Crystal	Space group	Method	Result
Ag$_2$Au	P$\bar{3}$m1, No. 164	EAM (force field)	volume of the unit cell 50.65 Å³; number of atoms in the cell 3
FeSi$_2$Ti$_2$	P4/mbm, No. 127	DFT (PBEsol)	volume of the unit cell (10 atoms) 135.4 Å³
LiScSe$_2$	P$\bar{6}$m2, No. 187	DFT (PBEsol)	volume of the unit cell (Z = 1) 94.38 Å³
Ag7Sn	Fm-3m	r2SCAN+SOC	volume of the unit cell 574.7 Å³; number of atoms in the cell 32
MgZnHg2SeTe3	Pmm2	DFT (PBEsol)	volume of the unit cell 247.0 Å³; number of formula units Z 1
Rb$_3$S$_4$W	I$\bar{4}$3m, No. 217	DFT (PBEsol)	volume of the unit cell 495.2 Å³; number of formula units Z 2; volume per atom 30.95 Å³
BaCu$_2$S$_2$	P$\bar{3}$m1, No. 164	r2SCAN meta-GGA	volume of the unit cell 100.3 Å³; number of atoms in the cell 5; volume per atom 20.07 Å³
CrNi$_6$Pt	Fmmm, No. 69	r2SCAN meta-GGA	volume of the unit cell 371.6 Å³; number of formula units Z 4